{"formula": "Rb3LaPu2O9", "sg": "P3m1", "xc": "r2SCAN shifted to the HSE06 gap", "theoretical onset above band gap [eV]": 0.35, "onset of direct absorption at 10 per μm [eV]": 2.90, "direct absorption at 589 nm [per μm]": 0.00, "efficiency of an ideal solar cell 0.5 μm thick by direct absorption [%]": 4.9}
{"formula": "Zn₃PAt₃", "sg": "Pm, monoclinic", "xc": "r2SCAN shifted to the HSE06 gap+SOC", "theoretical onset above band gap [eV]": 0.20, "onset of direct absorption at 10 per μm [eV]": 2.94, "direct absorption at 589 nm [per μm]": 4.0, "efficiency of an ideal solar cell 0.5 μm thick by direct absorption [%]": 27.0}
{"formula": "Na₂MgZnBi₂", "sg": "Ibam, orthorhombic", "xc": "r2SCAN+rVV10 shifted to the HSE06 gap", "theoretical onset above band gap [eV]": 0.24, "onset of direct absorption at 10 per μm [eV]": 1.56, "direct absorption at 589 nm [per μm]": 27, "efficiency of an ideal solar cell 0.5 μm thick by direct absorption [%]": 11.8}
{"formula": "In₂CrCl₂F₂", "sg": "P1̄, triclinic", "xc": "r2SCAN+U+rVV10 shifted to the HSE06 gap", "theoretical onset above band gap [eV]": 0.17, "onset of direct absorption at 10 per μm [eV]": 3.88, "direct absorption at 589 nm [per μm]": 0.00, "efficiency of an ideal solar cell 0.5 μm thick by direct absorption [%]": 9.1}
{"formula": "Cs₄Re₆S₁₃", "sg": "C2/c, monoclinic", "xc": "r2SCAN+rVV10 shifted to the HSE06 gap", "theoretical onset above band gap [eV]": 0.15, "onset of direct absorption at 10 per μm [eV]": 2.90, "direct absorption at 589 nm [per μm]": 0.00, "efficiency of an ideal solar cell 0.5 μm thick by direct absorption [%]": 14.7}
{"formula": "Li₂BaCaAs₂", "sg": "P3̄m1, trigonal", "xc": "r2SCAN shifted to the HSE06 gap", "theoretical onset above band gap [eV]": 0.41, "onset of direct absorption at 10 per μm [eV]": 2.27, "direct absorption at 589 nm [per μm]": 3.9, "efficiency of an ideal solar cell 0.5 μm thick by direct absorption [%]": 20.1}
{"formula": "RbGa₃", "sg": "I4̄m2, tetragonal", "xc": "r2SCAN shifted to the HSE06 gap", "theoretical onset above band gap [eV]": 0.22, "onset of direct absorption at 10 per μm [eV]": 0.89, "direct absorption at 589 nm [per μm]": 52, "efficiency of an ideal solar cell 0.5 μm thick by direct absorption [%]": 15.2}
{"formula": "CsIn4Br5", "sg": "I4/mmm", "xc": "r2SCAN+rVV10 shifted to the HSE06 gap", "theoretical onset above band gap [eV]": 0.02, "onset of direct absorption at 10 per μm [eV]": 3.09, "direct absorption at 589 nm [per μm]": 0.00, "efficiency of an ideal solar cell 0.5 μm thick by direct absorption [%]": 17.0}